Computed values

MACE-MPA-0 (machine-learned potential) gives Y2Sc2Se3S (Pm) a unit-cell volume (8 atoms) of 175.1 Å³.
MACE-MPA-0 (machine-learned potential) gives Lu1 O4 Ta1 (Cmc21, orthorhombic) a unit-cell volume of 320.9 Å³ and a number of formula units Z of 4.
r2SCAN+rVV10 predicts that La6 Se5 Sn1 (C2/m, monoclinic) has a unit-cell volume (24 atoms) of 705.4 Å³.
r2SCAN+D3(BJ) predicts that Hf4 S5 Se5 Ti1 (P3m1, trigonal) has a unit-cell volume of 347.3 Å³, a number of atoms in the cell of 15 and a volume per atom of 23.16 Å³.
r2SCAN predicts that La2 P1 Pd6 (R-3m, rhombohedral) has a unit-cell volume (hexagonal axes, Z = 3) of 500.6 Å³.
r2SCAN predicts that TiW3S6Se2 (R-3m) has a unit-cell volume (hexagonal axes) of 678.9 Å³ and a number of formula units Z of 3.
LDA gives Ga4P3As (R3m) a unit-cell volume (hexagonal axes, 24 atoms) of 484.4 Å³ and a volume per atom of 20.18 Å³.
MACE-MPA-0 (machine-learned potential) gives FeGe2 (I4/mcm) a unit-cell volume (Z = 4) of 175.7 Å³.
AM05 predicts that Ir1 Rh1 (P-6m2, hexagonal) has a unit-cell volume of 27.46 Å³ and a number of formula units Z of 1.
r2SCAN+rVV10 gives ScTe2 (C2/m) a unit-cell volume of 317.6 Å³, a number of formula units Z of 4 and a volume per atom of 26.47 Å³.
rev-vdW-DF2 predicts that Ga4 Se3 Te1 (R3m, rhombohedral) has a unit-cell volume (hexagonal axes) of 1269 Å³, a number of formula units Z of 6 and a volume per atom of 26.43 Å³.
PET-OMat-S (machine-learned potential) gives Ga1 Mn1 O6 V2 (R3, rhombohedral) a unit-cell volume (hexagonal axes, Z = 3) of 321.7 Å³.
r2SCAN+rVV10 predicts that Si1 Te1 Zr1 (P-3m1, trigonal) has a unit-cell volume (Z = 2) of 139.6 Å³.
r2SCAN gives N5 Ta3 (Cmcm, orthorhombic) a unit-cell volume (Z = 4) of 409.0 Å³.
PBE gives ZrTi3O8 (P2/m) a unit-cell volume of 135.2 Å³ and a number of formula units Z of 1.
HSE06 gives Al1 Cr1 Fe1 Re1 (Pmmm, orthorhombic) a unit-cell volume (Z = 1) of 49.51 Å³.
r2SCAN+rVV10 predicts that Al2 Se1 Te1 (P63mc, hexagonal) has a unit-cell volume of 225.0 Å³, a number of formula units Z of 2 and a volume per atom of 28.12 Å³.
r2SCAN+U predicts that Cr1 F6 K1 V1 (Cmc21, orthorhombic) has a unit-cell volume (Z = 4) of 542.2 Å³ and a volume per atom of 15.06 Å³.
r2SCAN predicts that Co2 Ni13 (P-1, triclinic) has a unit-cell volume of 157.9 Å³, a number of formula units Z of 1 and a volume per atom of 10.53 Å³.
PBE predicts that CaF2-type PtGa2 has a unit-cell volume of 217.5 Å³, a number of formula units Z of 4 and a volume per atom of 18.12 Å³.
r2SCAN predicts that B2 Ta1 W1 (P63/mmc, hexagonal) has a unit-cell volume (8 atoms) of 98.16 Å³.
r2SCAN gives Hf2 Na2 O5 (C2/m, monoclinic) a unit-cell volume of 295.3 Å³ and a number of atoms in the cell of 18.
r2SCAN gives η-Nb3Fe3N a unit-cell volume of 1497 Å³ and a number of formula units Z of 16.
r2SCAN+rVV10 gives Cs2 F6 K1 Mn1 (I4/mmm, tetragonal) a unit-cell volume of 359.8 Å³ and a number of formula units Z of 2.